Q: What does r²SCAN give for YCd₃ (space group No. 63)?
A: The second-order elastic constant C44 is 29.0 GPa, the second-order elastic constant C55 is 43.0 GPa and the second-order elastic constant C66 is 22.1 GPa.

Q: What does r²SCAN give for SrRh₂P₂ (space group No. 154)?
A: The second-order elastic constant C11 is 184 GPa, the second-order elastic constant C12 is 99.4 GPa, the second-order elastic constant C13 is 83.1 GPa, the second-order elastic constant C33 is 215 GPa, the second-order elastic constant C44 is 68.1 GPa and the second-order elastic constant C14 is 7.0 GPa.

Q: What does r²SCAN give for ZrCr₂CP (space group No. 63)?
A: The second-order elastic constant C44 is 107 GPa, the second-order elastic constant C55 is 132 GPa and the second-order elastic constant C66 is 84.1 GPa.

Task: estimate the r2SCAN+rVV10 result for C₂₂H₂₆CdN₈O₆ (space group No. 2).
Answer: second-order elastic constant C45 -1.6 GPa, second-order elastic constant C46 -2.7 GPa and second-order elastic constant C56 -1.2 GPa

Task: estimate the r2SCAN+rVV10 result for NaSCN·2H2O (space group C2/c).
Answer: second-order elastic constant C46 -2.2 GPa

Q: What does r2SCAN+U give for Ca2FeNb2O8 (space group C2/c)?
A: The second-order elastic constant C11 is 142 GPa, the second-order elastic constant C12 is 80.5 GPa, the second-order elastic constant C13 is 75.8 GPa, the second-order elastic constant C22 is 138 GPa, the second-order elastic constant C23 is 103 GPa and the second-order elastic constant C33 is 246 GPa.

Q: What does r²SCAN give for YSc₂ZnN (space group No. 123)?
A: The second-order elastic constant C11 is 191 GPa, the second-order elastic constant C12 is 78.1 GPa, the second-order elastic constant C13 is 40.1 GPa, the second-order elastic constant C33 is 220 GPa, the second-order elastic constant C44 is 74.2 GPa and the second-order elastic constant C66 is 78.8 GPa.

Task: estimate the r²SCAN result for LiBaGe₂ (space group No. 62).
Answer: second-order elastic constant C44 22.5 GPa, second-order elastic constant C55 16.2 GPa and second-order elastic constant C66 36.8 GPa

Task: estimate the r²SCAN result for Na2Cu2ZrS4 (space group C2/m).
Answer: second-order elastic constant C44 10.8 GPa, second-order elastic constant C55 14.7 GPa, second-order elastic constant C66 21.8 GPa, second-order elastic constant C15 7.3 GPa, second-order elastic constant C25 1.5 GPa and second-order elastic constant C35 -0.7 GPa

Q: What does r²SCAN give for Ti2AgAl3 (space group R-3m)?
A: The second-order elastic constant C11 is 225 GPa, the second-order elastic constant C12 is 61.6 GPa, the second-order elastic constant C13 is 64.8 GPa, the second-order elastic constant C33 is 255 GPa, the second-order elastic constant C44 is 78.6 GPa and the second-order elastic constant C14 is -5.6 GPa.

Task: estimate the r2SCAN+U result for BaVSi2O7 (space group Cmcm).
Answer: second-order elastic constant C44 38.4 GPa, second-order elastic constant C55 76.7 GPa and second-order elastic constant C66 30.5 GPa

Task: estimate the r²SCAN result for La2ScAl (space group P21/m).
Answer: second-order elastic constant C11 61.4 GPa, second-order elastic constant C12 26.0 GPa, second-order elastic constant C13 30.8 GPa, second-order elastic constant C22 77.9 GPa, second-order elastic constant C23 26.4 GPa and second-order elastic constant C33 74.4 GPa

Q: What does r²SCAN give for Ta2Ni2Ga (space group Cmmm)?
A: The second-order elastic constant C44 is 45.5 GPa, the second-order elastic constant C55 is 67.3 GPa and the second-order elastic constant C66 is 116 GPa.

Task: estimate the r²SCAN result for Co₈Cu (space group No. 139).
Answer: second-order elastic constant C11 379 GPa, second-order elastic constant C12 62.3 GPa, second-order elastic constant C13 170 GPa, second-order elastic constant C33 280 GPa, second-order elastic constant C44 144 GPa and second-order elastic constant C66 37.4 GPa

Q: What does r²SCAN give for Ti3PdC (space group Cmcm)?
A: The second-order elastic constant C44 is 68.6 GPa, the second-order elastic constant C55 is 83.4 GPa and the second-order elastic constant C66 is 48.4 GPa.

Q: What does r²SCAN give for Ca2MgAu4Ga3 (space group P-4m2)?
A: The second-order elastic constant C11 is 90.5 GPa, the second-order elastic constant C12 is 61.5 GPa, the second-order elastic constant C13 is 73.1 GPa, the second-order elastic constant C33 is 113 GPa, the second-order elastic constant C44 is 23.2 GPa and the second-order elastic constant C66 is 21.5 GPa.

Q: What does r²SCAN give for Ca₂Sc₃S₆ (space group No. 12)?
A: The second-order elastic constant C44 is 50.3 GPa, the second-order elastic constant C55 is 50.6 GPa, the second-order elastic constant C66 is 47.0 GPa, the second-order elastic constant C15 is -14.0 GPa, the second-order elastic constant C25 is 13.7 GPa and the second-order elastic constant C35 is 0.1 GPa.

Task: estimate the r2SCAN+rVV10 result for Ba₆TeSe₂S₃ (space group No. 12).
Answer: second-order elastic constant C11 90.6 GPa, second-order elastic constant C12 15.9 GPa, second-order elastic constant C13 17.6 GPa, second-order elastic constant C22 71.5 GPa, second-order elastic constant C23 37.5 GPa and second-order elastic constant C33 69.3 GPa

Task: estimate the r²SCAN result for Sc₄Cu₃In (space group No. 166).
Answer: second-order elastic constant C11 146 GPa, second-order elastic constant C12 72.6 GPa, second-order elastic constant C13 49.7 GPa, second-order elastic constant C33 163 GPa, second-order elastic constant C44 36.2 GPa and second-order elastic constant C14 -12.4 GPa

Q: What does r²SCAN give for BiRhS (space group No. 198)?
A: The second-order elastic constant C11 is 232 GPa, the second-order elastic constant C12 is 63.0 GPa and the second-order elastic constant C44 is 57.8 GPa.

Task: estimate the r2SCAN+U result for Co2B2O5 (space group P-1).
Answer: second-order elastic constant C45 -10.9 GPa, second-order elastic constant C46 10.4 GPa and second-order elastic constant C56 -7.3 GPa

Q: What does r2SCAN+rVV10 give for C14H16N2O8Zn (space group P-1)?
A: The second-order elastic constant C11 is 43.5 GPa, the second-order elastic constant C12 is 18.8 GPa, the second-order elastic constant C13 is 25.4 GPa, the second-order elastic constant C22 is 23.8 GPa, the second-order elastic constant C23 is 21.3 GPa and the second-order elastic constant C33 is 166 GPa.

Q: What does r²SCAN give for Ca₇Rh₂Au₂ (space group No. 44)?
A: The second-order elastic constant C44 is 19.0 GPa, the second-order elastic constant C55 is 26.9 GPa and the second-order elastic constant C66 is 27.6 GPa.

Task: estimate the r2SCAN+rVV10 result for YSnSe (space group No. 129).
Answer: second-order elastic constant C11 134 GPa, second-order elastic constant C12 64.2 GPa, second-order elastic constant C13 33.2 GPa, second-order elastic constant C33 133 GPa, second-order elastic constant C44 27.2 GPa and second-order elastic constant C66 76.1 GPa